Calculated properties

hexagonal Sc3GeN2 (space group No. 194) | r2SCAN meta-GGA | bulk modulus B 150 GPa
rhombohedral ScAlN2 (space group No. 160), biaxially strained by -3% in the (11-20) plane | CHGNet 0.3.0 (machine-learned potential) | E(ε) − E(0) 14.81 meV per atom | mean biaxial stress (tension positive) -5.882 GPa
tetragonal Sr2BiAlO6 (space group No. 87) | HSE06 hybrid DFT | theoretical minimum direct band gap 2.30 eV | theoretical E_gap with SO coupling 2.34 eV | theoretical lowest direct energy gap with spin–orbit effects 2.34 eV
orthorhombic Sr2CaP2 (space group No. 72), Ca vacancy defect (Vac_{Ca}) | r2SCAN+rVV10 with HSE06 band edges (remark: further charges may be stable) | zero-phonon energy for electron capture at a centre of charge +2 1.38 eV | Franck-Condon shift d_FC for capture of an electron by a center of charge +2 0.41 eV | emission peak energy for radiative electron capture in charge state +2 0.97 eV | spectral width of the emission at T = 300 K (e⁻ capture, initial q = +2) 0.35 eV
BaMnSbF (space group P4/nmm), at 300 K | r2SCAN+rVV10 | κ_lat (a axis) 6.4 W/(m·K) | lattice thermal conductivity along the b axis 6.4 W/(m·K) | c-axis phonon thermal conductivity k_ph 4.8 W/(m·K)
kosnarite (KZr2(PO4)3) | r2SCAN meta-GGA | 11 component of the elastic stiffness tensor in Voigt notation 184 GPa | 12 component of the elastic stiffness tensor in Voigt notation 95.0 GPa | 13 component of the elastic stiffness tensor in Voigt notation 97.7 GPa | 33 component of the elastic stiffness tensor in Voigt notation 163 GPa | 44 component of the elastic stiffness tensor in Voigt notation 67.6 GPa | 14 component of the elastic stiffness tensor in Voigt notation -14.2 GPa
rhombohedral Sc3CrO6 (space group No. 148) | r2SCAN+U | magnetic polarization J 0.31 T
rhombohedral Rh3InSnS2 (space group No. 166), 119Sn Mössbauer spectroscopy | r2SCAN meta-GGA | Sn Mössbauer isomer shift with respect to CaSnO3 or SnO2 2.18 mm/s | quadrupolar splitting for Sn -2.90 mm/s | main component V_zz of the EFG tensor at Sn 35.0 ×10²¹ V/m² | (V_xx − V_yy)/V_zz at the Sn site 0.00
monoclinic Hf4Nb2C3S3 (space group No. 15) | r2SCAN meta-GGA | shortest Nb–C distance 2.24 Å | shortest Hf–C distance 2.26 Å | shortest Hf–S distance 2.63 Å
triclinic Rb2Mg(H2P2O7)2·2H2O (space group No. 2) | r2SCAN meta-GGA | hull distance 0.0 meV per atom | cohesive energy 4.59 eV/atom | calculated density 2.61 g/cm³
monoclinic NaRuO2F2 (space group No. 14) | r2SCAN meta-GGA | CBM effective mass 1.10 m0
monoclinic Lu5YN6 (space group No. 12) | r2SCAN meta-GGA | bulk modulus B 183 GPa
triclinic SrLaGd2Cu2TaO10 (space group No. 2) | r2SCAN+U | bulk modulus B 133 GPa
Sr2CoO4 (space group I4/mmm) | r2SCAN meta-GGA | largest atom-resolved magnetic moment 1.81 μB | magnetic polarization J 0.28 T | absolute value of the spin polarization at E_F 64 %
(Ni0.25Zn0.75)2P2O7 (space group No. 12), randomly mixed alloy | r2SCAN+U | alloy formation energy relative to the end members -2.5 meV per atom | interaction parameter Ω -0.073 eV per shared site | total spin moment per atom 0.00 μB/atom | calculated density 4.13 g/cm³ | relative volume of mixing ΔV_mix/V_Vegard 3.1 %
tetragonal BaCaMo2O8 (space group No. 119) | r2SCAN meta-GGA | valence-band separation E_v1 − E_v2 0.00 eV